First-principles data

1. Ta$_{4}$NbW (C2/m), (010) biaxial strain, ε = +1.6%: PET-OMAD-S (machine-learned potential) lowest ω$_{opt}$(Γ) (< 0 if imaginary) 95.36 cm^-1
2. iron(II) sulfide (P4/nmm), -2% axial strain in the [100] direction: LDA lowest ω$_{opt}$(Γ) (< 0 if imaginary) 256.5 cm^-1
3. CdZn$_{2}$S$_{2}$Se (C222), (001) biaxial strain, ε = +1%: HSE06 lowest ω$_{opt}$(Γ) (< 0 if imaginary) 35.20 cm^-1
4. BaAu$_{2}$Sn$_{2}$ (I4/mmm): r2SCAN lowest ω$_{opt}$(Γ) (< 0 if imaginary) 42.52 cm^-1
5. CaBeSi$_{2}$As$_{4}$ (I$\bar{4}$): PBEsol lowest ω$_{opt}$(Γ) (< 0 if imaginary) 48.74 cm^-1
6. BeMgCd$_{2}$Te$_{4}$ (P$\bar{4}$2m), (001) biaxial strain, ε = +0.8%: r2SCAN lowest ω$_{opt}$(Γ) (< 0 if imaginary) 39.52 cm^-1, ⟨ε$_{∞}$⟩ 6.715, directionally averaged long-wavelength refractive index 2.591, optical birefringence (extraordinary minus ordinary) 0.009
7. Sr$_{2}$ScAuO$_{6}$ (Fm$\bar{3}$m): PBEsol lowest ω$_{opt}$(Γ) (< 0 if imaginary) -149.3 cm^-1, ⟨ε$_{∞}$⟩ 5.849, directionally averaged long-wavelength refractive index 2.418, optical birefringence (extraordinary minus ordinary) 0.000
8. InB3N4 (P-43m), at 6 GPa: r2SCAN lowest ω$_{opt}$(Γ) (< 0 if imaginary) 279.1 cm^-1, orientation-averaged phonon thermal conductivity at 300 K 14.58 W/m-K, direction-averaged lattice contribution to the thermal conductivity at 300 K with every element isotopically pure 14.70 W/m-K
9. trigonal ordered In0.125Ga0.125Al0.75N (P3m1, #156): PBEsol lowest ω$_{opt}$(Γ) (< 0 if imaginary) 62.58 cm^-1
10. OsPdAs (F$\bar{4}$3m): optB88-vdW lowest ω$_{opt}$(Γ) (< 0 if imaginary) 178.1 cm^-1
11. Cd3HgS2Se2 (R3m): HSE06 lowest ω$_{opt}$(Γ) (< 0 if imaginary) 24.58 cm^-1
12. BaCaW$_{2}$O$_{8}$ (I$\bar{4}$m2), at the lattice parameters of BaSrW$_{2}$O$_{8}$: PBEsol lowest ω$_{opt}$(Γ) (< 0 if imaginary) -52.83 cm^-1
13. BaPt$_{2}$Cu$_{3}$ (P6/mmm): PBEsol lowest ω$_{opt}$(Γ) (< 0 if imaginary) 60.06 cm^-1, phonon contribution to the basal-plane electrical resistivity at 300 K 20.66 μΩ·cm, 300 K lattice-scattering resistivity along c 11.06 μΩ·cm, λ 0.286, 300 K electron mean free path 10.90 nm
14. Na3MoO3F3 (R3), -1.5% biaxial strain in the (0001) plane: PBEsol lowest ω$_{opt}$(Γ) (< 0 if imaginary) 128.0 cm^-1, ⟨ε$_{∞}$⟩ 2.562, directionally averaged long-wavelength refractive index 1.601, optical birefringence (extraordinary minus ordinary) -0.094
15. YRhAuCu (Pmmm): PBEsol lowest ω$_{opt}$(Γ) (< 0 if imaginary) 103.6 cm^-1, λ 0.073, 300 K electron mean free path 54.42 nm
16. Ga2Al4N3As3 (Cm), -0.8% uniaxial strain along [100]: PET-MAD-S 1.6 (machine-learned potential) lowest ω$_{opt}$(Γ) (< 0 if imaginary) 69.00 cm^-1
17. WMo3Se4Te4 (P3m1), +2.25% shear strain between [1-100] and [11-20]: rVV10 lowest ω$_{opt}$(Γ) (< 0 if imaginary) 14.79 cm^-1
18. bismuth oxyselenide (I4/mmm), (100) biaxial strain, ε = +2%: PBEsol lowest ω$_{opt}$(Γ) (< 0 if imaginary) 21.31 cm^-1
19. gallium niobate (C2/m): PBEsol lowest ω$_{opt}$(Γ) (< 0 if imaginary) 106.7 cm^-1
20. LaCu3Ge (Cm): PBEsol lowest ω$_{opt}$(Γ) (< 0 if imaginary) 28.09 cm^-1
21. NbMnRuIr (F$\bar{4}$3m), +1% equibiaxial strain in (111), other strain components zero: PET-OMat-S (machine-learned potential) lowest ω$_{opt}$(Γ) (< 0 if imaginary) 152.1 cm^-1
22. ScAg2Si2 (I4/mmm), on the lattice of EuAg2Si2: PBEsol lowest ω$_{opt}$(Γ) (< 0 if imaginary) 78.79 cm^-1
23. LaAl$_{2}$SiSn (P3m1): PBEsol lowest ω$_{opt}$(Γ) (< 0 if imaginary) 87.02 cm^-1, phonon contribution to the basal-plane electrical resistivity at 300 K 23.52 μΩ·cm, 300 K lattice-scattering resistivity along c 153.6 μΩ·cm, λ 0.455, 300 K electron mean free path 6.207 nm
24. Na2Cu2HfTe4 (C2/m): MACE-MPA-0 (machine-learned potential) lowest ω$_{opt}$(Γ) (< 0 if imaginary) 25.58 cm^-1